## LaPd3S4 (Pm-3n, #223)
r2SCAN meta-GGA results
cell volume V (Z = 2): 309.9 Å³

## Ba2AmOsO6 (Fm-3m)
r2SCAN meta-GGA results
cell volume V: 607.2 Å³
number of formula units Z: 4

## NbV3Ni2B (Fd-3m)
DFT (PBE) results
cell volume V: 1435 Å³
number of formula units Z: 16

## Cs4La3AcTe8 (R-3m, #166)
r2SCAN+rVV10 results
cell volume V (hexagonal axes): 2091 Å³
number of atoms in the cell: 48

## Co3P6O20 (C222_1, #20)
r2SCAN+U results
cell volume V (Z = 4): 1629 Å³

## Tl2LiIrCl6 (I4/m, #87)
DFT (PBEsol) results
cell volume V (Z = 2): 460.0 Å³

## CsBi5S8 (C2/m, #12)
r2SCAN+rVV10 results
cell volume V: 801.9 Å³
number of atoms in the cell: 28
volume per atom: 28.64 Å³

## Li7In (Fm-3m, #225)
r2SCAN meta-GGA results
cell volume V: 612.8 Å³
number of formula units Z: 4